[optB88-vdW] Ru2LaNaO6 in P4/mmm (remark: another spin order may be lower): M_tot per f.u. = 0.82 μ_B